Calculated properties

CaCu2SiSe4 (space group I-42m); r²SCAN; electron mass (in the ab plane): 0.21 m_e; electron mass (along c): 0.18 m_e
Y5Rh2Sb (space group I4/mcm); r²SCAN; volume: 25.2 Å³/atom
face-centered cubic Pt (111) on top of trigonal HfS₂ (0001); r2SCAN+rVV10; shortest distance across: 2.34 Å; interface dipole: 0.532 eV
Sc6Ni2Sn (space group Immm); r²SCAN; states at the Fermi level: 0.52 per eV per atom
YPtP (yttrium platinum phosphide) (space group P6₃/mmc); r²SCAN; reflectance (450 nm): 36 %; reflectance (550 nm): 40 %; reflectance (633 nm): 40 %; reflectance (650 nm): 41 %
Li4Sc3PuSe8 (space group R-3m); r²SCAN; volume: 21.6 Å³/atom
SrZnO₂ (strontium zinc oxide) (space group R-3m); GGA-PBEsol; lowest optical phonon at the zone centre (negative if imaginary): 116.7 cm⁻¹; mean electronic relative permittivity: 3.451; long-wavelength refractive index (mean over directions): 1.858; birefringence (extraordinary less ordinary index): 0.158
MgGaF₆ (magnesium gallium fluoride) (space group Fm-3m); r²SCAN; plasma frequency: 1.52 eV; rms Fermi velocity: 1.37 ×10⁵ m/s; resistivity times mean free path: 30.2 ×10⁻¹⁶ Ω m²; spin polarisation of current: -100 %
Sr2SiSe2S2 (space group P21/m), holes; r2SCAN + SOC; highest power factor over relaxation time (300 K): 21 ×10¹⁰ W/(m K² s); highest power factor over relaxation time (600 K): 39 ×10¹⁰ W/(m K² s); highest power factor over relaxation time (900 K): 53 ×10¹⁰ W/(m K² s)
TlPb₂Cl₆ (thallium lead chloride) (space group P4₂/mnm); r2SCAN+rVV10; states at the Fermi level per eV per atom of its element (Tl 6s): 0.85; states at the Fermi level per eV per atom of its element (Tl 6p): 0.005; states at the Fermi level per eV per atom of its element (Pb 6s): 0.019; states at the Fermi level per eV per atom of its element (Pb 6p): 0.049; states at the Fermi level per eV per atom of its element (Cl 3p): 0.17
Ga₆PAs₅ (space group Cm), biaxial ε∥ = -2%, (010) plane; GFN1-xTB (tight binding); volume: 23.2 Å³/atom
Al₄SiO₈ (space group C2/m), Vac_{Al}, 4i site at (0.46, 0, 0.28), under the growth conditions most favorable for the defect; r2SCAN with HSE06 band edges; formation energy with Fermi level at valence band top (charge +1): 4.51 eV; formation energy with Fermi level at valence band top (charge -2): 7.67 eV; formation energy with Fermi level at valence band top (charge -3): 11.22 eV